Simulation summary

crystal	space group	method	cell volume V (Z = 6) [Å³]
Ba₂Ag₂WTe₅	P1	r²SCAN	1904